We ran r2SCAN on Ca₃La₂Pt₂ intermetallic (C2/m) and found that its elastic stiffness constant C11 is 46.0 GPa, its elastic stiffness constant C12 is 24.6 GPa, its elastic stiffness constant C13 is 21.3 GPa, its elastic stiffness constant C22 is 59.6 GPa, its elastic stiffness constant C23 is 25.0 GPa and its elastic stiffness constant C33 is 45.8 GPa.
We ran r2SCAN on Cr₄Ir₅Zn intermetallic (P4/mmm) and found that its elastic stiffness constant C11 is 433 GPa, its elastic stiffness constant C12 is 66.4 GPa, its elastic stiffness constant C13 is 188 GPa, its elastic stiffness constant C33 is 301 GPa, its elastic stiffness constant C44 is 167 GPa and its elastic stiffness constant C66 is 94.8 GPa.
When LaPt₂In intermetallic (P6₃/mmc) is calculated with r2SCAN, the elastic stiffness constant C11 is 172 GPa, the elastic stiffness constant C12 is 107 GPa, the elastic stiffness constant C13 is 72.8 GPa, the elastic stiffness constant C33 is 129 GPa and the elastic stiffness constant C44 is 37.5 GPa.
We ran r2SCAN on Mg₂WPt₉ intermetallic (P4/mmm) and found that its elastic stiffness constant C11 is 337 GPa, its elastic stiffness constant C12 is 174 GPa, its elastic stiffness constant C13 is 180 GPa, its elastic stiffness constant C33 is 324 GPa, its elastic stiffness constant C44 is 120 GPa and its elastic stiffness constant C66 is 120 GPa.
When Sc3Ag2Sn4 (C2/m) is calculated with r2SCAN, the elastic stiffness constant C44 is 49.3 GPa, the elastic stiffness constant C55 is 45.4 GPa, the elastic stiffness constant C66 is 33.5 GPa, the elastic stiffness constant C15 is -0.8 GPa, the elastic stiffness constant C25 is -4.5 GPa and the elastic stiffness constant C35 is -2.0 GPa.
We ran r2SCAN on V2Pd4Pt3 (C2/m) and found that its elastic stiffness constant C44 is 120 GPa, its elastic stiffness constant C55 is 82.9 GPa, its elastic stiffness constant C66 is 115 GPa, its elastic stiffness constant C15 is 23.8 GPa, its elastic stiffness constant C25 is 1.8 GPa and its elastic stiffness constant C35 is -35.4 GPa.
We ran r2SCAN on Ta₃CSb (Cmcm) and found that its elastic stiffness constant C44 is 70.7 GPa, its elastic stiffness constant C55 is 90.6 GPa and its elastic stiffness constant C66 is 116 GPa.
We ran r²SCAN+rVV10 on barium silver tantalum sulfide (BaAgTaS₄) (P2₁/m) and found that its elastic stiffness constant C46 is -2.1 GPa.
We ran r²SCAN+rVV10 on Sr2CaAsN (P4/mmm) and found that its elastic stiffness constant C11 is 133 GPa, its elastic stiffness constant C12 is 14.9 GPa, its elastic stiffness constant C13 is 22.4 GPa, its elastic stiffness constant C33 is 137 GPa, its elastic stiffness constant C44 is 45.7 GPa and its elastic stiffness constant C66 is 35.5 GPa.
We ran r2SCAN on NaCdSbS₃ (C2/c) and found that its elastic stiffness constant C11 is 45.7 GPa, its elastic stiffness constant C12 is 9.9 GPa, its elastic stiffness constant C13 is 18.7 GPa, its elastic stiffness constant C22 is 32.7 GPa, its elastic stiffness constant C23 is 13.1 GPa and its elastic stiffness constant C33 is 55.7 GPa.
We ran r²SCAN+rVV10 on Ca2CuSb2 (Cmc21) and found that its elastic stiffness constant C11 is 103 GPa, its elastic stiffness constant C12 is 42.5 GPa, its elastic stiffness constant C13 is 35.6 GPa, its elastic stiffness constant C22 is 75.8 GPa, its elastic stiffness constant C23 is 32.0 GPa and its elastic stiffness constant C33 is 32.2 GPa.
We ran r2SCAN on nickel aluminum antimonide (Ni₆AlSb) (P4/mmm) and found that its elastic stiffness constant C11 is 285 GPa, its elastic stiffness constant C12 is 157 GPa, its elastic stiffness constant C13 is 151 GPa, its elastic stiffness constant C33 is 275 GPa, its elastic stiffness constant C44 is 119 GPa and its elastic stiffness constant C66 is 117 GPa.